formula  symmetry  method  result
Ba1 C5 K3 N3  #38  DFT (r2SCAN)  unit cell volume (24 atoms) 549.4 Å³
rock-salt CsH  Fm-3m  hybrid DFT (HSE06)  unit cell volume 261.0 Å³; number of formula units Z 4
P4 Sc1 Y3  #221  DFT (r2SCAN)  unit cell volume 175.9 Å³; number of formula units Z 1
Cu2 Hg1 Se3 Sn1 Te1  #8  MACE-MPA-0 (machine-learned potential)  unit cell volume (16 atoms) 431.7 Å³
Cd4 S1 Se2 Te2 Zn1  #5  PET-MAD-S 1.6 (machine-learned potential)  unit cell volume 1168 Å³; number of formula units Z 4
Ba2 Ni1 O6 Pt1  #166  r2SCAN+U  unit cell volume (hexagonal axes, 60 atoms) 819.0 Å³
Co1 Mg4  #15  MACE-MPA-0 (machine-learned potential)  unit cell volume (Z = 4) 392.9 Å³
Al2 As3 In5 P4  #160  DFT-PBEsol  unit cell volume (hexagonal axes) 1050 Å³; number of formula units Z 3; volume per atom 25.01 Å³
Li1 Rb1 Sb2 Sn1  #119  r2SCAN+rVV10  unit cell volume 314.1 Å³; number of atoms in the cell 10; volume per atom 31.41 Å³
Bi1 O5 Sc3 Se1  #11  DFT-PBEsol  unit cell volume (Z = 2) 287.9 Å³
Al1 Fe2 Mo1  #139  PET-OMat-S (machine-learned potential)  unit cell volume 99.75 Å³; number of formula units Z 2
Cs5 Cu1 O2 Te1  #123  r2SCAN+D3(BJ)-ATM  unit cell volume (9 atoms) 334.6 Å³; volume per atom 37.18 Å³
Pb3SnSe2S2  C2/m  HISS  unit cell volume (Z = 2) 435.1 Å³; volume per atom 27.20 Å³
C  R-3m  DFT (LDA)  unit cell volume (hexagonal axes, 12 atoms) 106.5 Å³; volume per atom 8.879 Å³
Al2 Zn3  #139  DFT (LDA)  unit cell volume 141.4 Å³; number of atoms in the cell 10
H6 Rb2 Si1  #225  PET-OMAD-S (machine-learned potential)  unit cell volume 512.8 Å³; number of formula units Z 4; volume per atom 14.24 Å³